Simulation summary

Within DFT (r2SCAN), GaAg2PdY4 (space group R-3m, no. 166) is found to have an Y 4d partial density of states at the Fermi level per eV per Y atom of 0.82, a Pd 4d partial density of states at the Fermi level per eV per Pd atom of 0.14, an Ag 4d partial density of states at the Fermi level per eV per Ag atom of 0.067, a Ga 4s partial density of states at the Fermi level per eV per Ga atom of 0.023 and a Ga 4p partial density of states at the Fermi level per eV per Ga atom of 0.43.

Ga2Zn4La (space group Cmmm, no. 65) was studied in DFT (r2SCAN), where its La 5d partial density of states at the Fermi level per eV per La atom equals 0.62, its La 4f partial density of states at the Fermi level per eV per La atom equals 0.12, its Zn 3d partial density of states at the Fermi level per eV per Zn atom equals 0.010, its Ga 4s partial density of states at the Fermi level per eV per Ga atom equals 0.056 and its Ga 4p partial density of states at the Fermi level per eV per Ga atom equals 0.32.

Tc2VTi (space group Fm-3m, no. 225) was studied in DFT (r2SCAN), where its Ti 3d partial density of states at the Fermi level per eV per Ti atom equals 0.29, its V 3d partial density of states at the Fermi level per eV per V atom equals 0.48 and its Tc 4d partial density of states at the Fermi level per eV per Tc atom equals 0.82.

Within DFT (r2SCAN), NbTiGe (space group P-62m, no. 189) is found to have a Ti 3d partial density of states at the Fermi level per eV per Ti atom of 0.93, a Nb 4d partial density of states at the Fermi level per eV per Nb atom of 0.58, a Ge 4s partial density of states at the Fermi level per eV per Ge atom of 0.006 and a Ge 4p partial density of states at the Fermi level per eV per Ge atom of 0.067.

Pt5TaTi6 (space group P2/m, no. 10) was studied in DFT (r2SCAN), where its Ti 3d partial density of states at the Fermi level per eV per Ti atom equals 0.71, its Ta 5d partial density of states at the Fermi level per eV per Ta atom equals 0.77 and its Pt 5d partial density of states at the Fermi level per eV per Pt atom equals 0.24.

Fe4NbP2 (space group P42/mnm, no. 136) was studied in DFT (r2SCAN), where its Nb 4d partial density of states at the Fermi level per eV per Nb atom equals 0.67, its Fe 3d partial density of states at the Fermi level per eV per Fe atom equals 0.69 and its P 3p partial density of states at the Fermi level per eV per P atom equals 0.096.

AgZrHf2N (space group P4/mmm, no. 123) was studied in DFT (r2SCAN), where its Hf 5d partial density of states at the Fermi level per eV per Hf atom equals 0.62, its Zr 4d partial density of states at the Fermi level per eV per Zr atom equals 0.68, its Ag 4d partial density of states at the Fermi level per eV per Ag atom equals 0.10 and its N 2p partial density of states at the Fermi level per eV per N atom equals 0.046.

ZnY3N (space group Pm-3m, no. 221) was studied in DFT (r2SCAN), where its Y 4d partial density of states at the Fermi level per eV per Y atom equals 0.55, its Zn 3d partial density of states at the Fermi level per eV per Zn atom equals 0.009 and its N 2p partial density of states at the Fermi level per eV per N atom equals 0.011.

Y2Sc3Si4 (space group P21/c) was studied in DFT (r2SCAN), where its Y 4d partial density of states at the Fermi level per eV per Y atom equals 0.90, its Sc 3d partial density of states at the Fermi level per eV per Sc atom equals 1.20 and its Si 3p partial density of states at the Fermi level per eV per Si atom equals 0.21.

Within DFT (r2SCAN), AuCu6Pd5 (space group Immm, no. 71) is found to have a Pd 4d partial density of states at the Fermi level per eV per Pd atom of 0.19, a Cu 3d partial density of states at the Fermi level per eV per Cu atom of 0.15 and an Au 5d partial density of states at the Fermi level per eV per Au atom of 0.034.

Bi2In2Au3 (space group C2/m, no. 12) was studied in r2SCAN+rVV10, where its Au 5d partial density of states at the Fermi level per eV per Au atom equals 0.080, its In 5s partial density of states at the Fermi level per eV per In atom equals 0.12, its In 5p partial density of states at the Fermi level per eV per In atom equals 0.36, its Bi 6s partial density of states at the Fermi level per eV per Bi atom equals 0.032 and its Bi 6p partial density of states at the Fermi level per eV per Bi atom equals 0.49.

Bi2PdTi6 (space group P-62m, no. 189) was studied in DFT (r2SCAN), where its Ti 3d partial density of states at the Fermi level per eV per Ti atom equals 0.89, its Pd 4d partial density of states at the Fermi level per eV per Pd atom equals 0.13, its Bi 6s partial density of states at the Fermi level per eV per Bi atom equals 0.004 and its Bi 6p partial density of states at the Fermi level per eV per Bi atom equals 0.043.

Mg5Ca2P3N2 (space group I4/mmm, no. 139) was studied in DFT (r2SCAN), where its Ca 3d partial density of states at the Fermi level per eV per Ca atom equals 0.11, its P 3p partial density of states at the Fermi level per eV per P atom equals 0.90 and its N 2p partial density of states at the Fermi level per eV per N atom equals 0.51.

Al2Sr5Si7 (space group C2/m, no. 12) was studied in DFT (r2SCAN), where its Sr 4d partial density of states at the Fermi level per eV per Sr atom equals 0.39, its Al 3p partial density of states at the Fermi level per eV per Al atom equals 0.21 and its Si 3p partial density of states at the Fermi level per eV per Si atom equals 0.21.

Al3Ga4AgSr2 (space group P-4m2, no. 115) was studied in DFT (r2SCAN), where its Sr 4d partial density of states at the Fermi level per eV per Sr atom equals 0.29, its Ag 4d partial density of states at the Fermi level per eV per Ag atom equals 0.077, its Ga 4s partial density of states at the Fermi level per eV per Ga atom equals 0.041, its Ga 4p partial density of states at the Fermi level per eV per Ga atom equals 0.34 and its Al 3p partial density of states at the Fermi level per eV per Al atom equals 0.18.

Pd9Zr2Ge (space group P4/mmm, no. 123) was studied in DFT (r2SCAN), where its Zr 4d partial density of states at the Fermi level per eV per Zr atom equals 0.23, its Pd 4d partial density of states at the Fermi level per eV per Pd atom equals 0.082, its Ge 4s partial density of states at the Fermi level per eV per Ge atom equals 0.019 and its Ge 4p partial density of states at the Fermi level per eV per Ge atom equals 0.55.